compound	space group	system	functional	remark	result
Cs3TlZn2Br8	P-3m1	-	r2SCAN + spin-orbit coupling	-	valence spin splitting 0.00 meV; valence spin splitting coefficient α 0.00 eV Å; conduction spin splitting 0.00 meV; conduction spin splitting coefficient α 0.00 eV Å
LuZnPO	R-3m	-	r2SCAN	-	electron mass (in the ab plane) 0.47 m_e; electron mass (along c) 0.25 m_e
CaNi2(PO4)2	C2/c, #15	-	r2SCAN+U	-	shear modulus 33.1 GPa; Young's modulus 87.5 GPa; Poisson ratio 0.32; density 3.77 g/cm³; hydrostatic bulk modulus 75.7 GPa; universal anisotropy index 1.4
platinum aluminum silicide Pt2Al3Si	P4/nmm, #129	-	r2SCAN	-	density 8.24 g/cm³; energy above competing phases 45 meV/atom; cohesive energy 5.32 eV/atom; states at Fermi level 0.37 per eV per atom
cadmium zinc selenide Cd3ZnSe4	P-43m, #215	Al dopant on a Zn site (Al_Zn), in the growth that favours it most	r2SCAN+rVV10 with HSE06 band edges	-	formation energy with Fermi level at valence band top (charge +1) -1.45 eV; formation energy with Fermi level at valence band top (charge 0) 0.23 eV
monoclinic HfO2	P21/c	In on Hf's site next to Sc on Hf's site	HSE06	the host may rearrange around In_Hf–Sc_Hf(+1); shallow levels aren't counted	highest stable charge 1 e
Sc2MgGeC	P4/mmm, #123	-	r2SCAN	-	field gradient Vzz (Sc) -12.4 ×10²¹ V/m²; field gradient's asymmetry (Sc) 0.08; quadrupole coupling size (Sc) 65.9 MHz; highest NQR line (Sc) 14.1 MHz; field gradient Vzz (Mg) -5.08 ×10²¹ V/m²; field gradient's asymmetry (Mg) 0.00
barium copper oxide Ba2CuO3	Immm, #71	+1.2% biaxial strain in the (001) plane	r2SCAN	-	longest distance from O to its first shell of neighbours 2.083 Å; strain normal to the (001) plane -0.875 %